Calculated properties

1. Ba2ZrTiN4 [P4mm]: r²SCAN highest phonon frequency 821 cm-1, highest longitudinal phonon frequency at gamma 820 cm-1, mean phonon frequency 308 cm-1, Debye temperature of the mean phonon frequency 591 K, widest phonon gap 13 cm-1, zero point energy 57.3 meV/atom
2. Rb2NaHoF6 [I4/m, No. 87], H_i defect, in the growth regime where the defect forms most readily: r²SCAN with HSE06 band edges formation energy with Fermi level in mid gap 0.96 eV
3. Hf/AlAs (001): r²SCAN with HSE06 band edges (remark: this method failed a lab check: a barrier's change between two contacts on one III–V crystal; this method failed a lab check: a barrier's change between two nitrides or other such compounds on Si or Ge) electron barrier 0.662 eV, hole barrier 1.33 eV
4. Cs3Ca2InCl9 [P-3m1, No. 164]: r²SCAN+rVV10 mean Bader charge (Cs) 0.89 e, mean Bader charge (Ca) 1.58 e, mean Bader charge (In) 1.31 e, mean Bader charge (Cl) -0.79 e
5. Pd3BiAs [Immm, No. 71]: r²SCAN states at the Fermi level 0.48 per eV per atom
6. La2Mn3FeGe4 [P-4m2, No. 115]: r²SCAN field gradient Vzz (La) 0.74 ×10²¹ V/m², field gradient's asymmetry (La) 0.36, quadrupole coupling size (La) 3.69 MHz, highest NQR line (La) 0.780 MHz, field gradient Vzz (Fe) 3.72 ×10²¹ V/m², field gradient's asymmetry (Fe) 0.02
7. CsNaMg2Bi2 [P4mm, No. 99]: PET-OMat-S (machine-learned potential) (remark: without LO-TO splitting) highest zone-center phonon 234 cm⁻¹
8. CoAg [R-3m, No. 166], biaxially strained by +0.8% in the (0001) plane: HSE calculated band gap 0.00 eV
9. Y3Sc2Al3O12 [Ia-3d, No. 230], Al–Sc antisite pair, charge: 0: r²SCAN energy to exchange two nearby atoms 1.13 eV
10. Zr5In3Ga [P6_3/mcm, No. 193]: r²SCAN field gradient Vzz (In) -7.78 ×10²¹ V/m², field gradient's asymmetry (In) 0.40, quadrupole coupling size (In) 145 MHz, highest NQR line (In) 23.9 MHz, field gradient Vzz (Ga) 3.97 ×10²¹ V/m², field gradient's asymmetry (Ga) 0.00
11. CaZnO2 [Pna21], Zn on Ca's site, in the growth that favours it most: r²SCAN with HSE06 band edges (remark: Its formation energy is below zero at every Fermi level, so either the crystal takes up this defect in bulk, or a competing phase that would limit it isn't listed) formation energy with Fermi level at valence band top (charge 0) -0.28 eV
12. Mg(HSeO3)2 [P2_1/c, No. 14], temperature: 300 K: r²SCAN frequency below which heat is carried in 100 nm grains (50%) 60 cm-1, frequency below which heat is carried in 100 nm grains (90%) 231 cm-1
13. Na3MgHP2O8 [P-1, No. 2], Si_P defect, 1/6 substitution: HSE substitution energy 2.02 eV
14. chalcopyrite CdSnAs2 [I-42d]: GW (G0W0@HSE06) calculated least direct gap 0.31 eV, quasiparticle weight at valence top 0.74, quasiparticle weight at conduction bottom 0.76; vs experiment: band gap 0.26 eV (chalcopyrite)
15. LiErGe [P-62m, No. 189], conduction electrons: HSE Seebeck coefficient at 300 K (doping 1e+18 per cm³) -31 μV/K, Seebeck coefficient at 300 K (doping 1e+19 per cm³) -32 μV/K, Seebeck coefficient at 300 K (doping 1e+20 per cm³) -35 μV/K, Seebeck coefficient at 300 K (doping 1e+21 per cm³) -13 μV/K
16. BaTm2CuO5 [Pnma]: B3LYP formation energy -3.01 eV per atom
17. Ru2MnAl [P4/mmm, No. 123]: r²SCAN log moment slope with log volume 1.41, hydrostatic bulk modulus 215 GPa
18. Ba2Sr5Au4 [C2/m, No. 12]: r²SCAN nearest neighbours (Sr–Au) 3.18 Å, nearest neighbours (Ba–Au) 3.34 Å
19. a-Hf0.69Nb0.25Bi0.06O2.1: r²SCAN+rVV10 (remark: a learned potential made the glass; this method failed its lab check; its conductivities tend to be low) Allen-Feldman thermal conductivity (600 K) 0.891 W/(m K)
20. Eu2FeH6 [Fm-3m, No. 225]: N12 lowest optical phonon at the zone centre (negative if imaginary) 112.3 cm⁻¹
21. TiZn2Si [P4/mmm], -2% biaxial strain in the (001) plane: GGA-PBEsol (remark: without LO-TO splitting) highest zone-center phonon 374 cm⁻¹
22. C18H13BrO2S [P2_1, No. 4]: r²SCAN+rVV10 distance to the next valence band 0.00 eV
23. Hf3TiO8 [I-42m, No. 121]: GW (G0W0@r²SCAN) calculated band gap 5.65 eV
24. RbH4Cl [Pmmn, No. 59]: r²SCAN electron density of states mass 0.95 m_e, effective density of conduction states at 300 K 2.3e+19 per cm³, distance to the next conduction band 0.89 eV, hole mass 4.0 m_e, hole density of states mass 5.6 m_e, effective density of valence states at 300 K 3.3e+20 per cm³
25. PtCu2Ga [P4/mmm, No. 123]: BLYP density of states within about 0.2 eV of the Fermi level 0.421 states/eV per atom, mean Fermi velocity 6.575 10⁵ m/s
26. YIn15Sb16 [Cm]: r²SCAN+rVV10 magnetic moment 0.00 μB per atom
27. Ca2Au4GaAl3 [P-4m2]: r²SCAN interband ε2 (3 eV) 5.2, interband ε2 (5 eV) 5.3
28. HgP2 [P43212], S on P's site, site 8b at 0.02 0.02 0.63: r²SCAN with HSE06 band edges emission width at 300 K (hole capture at charge -1) 0.38 eV
29. SrZrTeO6 [P-31c, No. 163]: r²SCAN volume 14.8 Å³ per atom
30. NaLiZrSe3 [P2_1/m, No. 11]: r²SCAN distance to the next valence band 0.09 eV
31. Li2YbSnO4 [Imm2]: HSE calculated band gap 0.00 eV
32. ScNiAg3Bi3 [Amm2, No. 38]: r²SCAN+rVV10 formation energy -0.23 eV per atom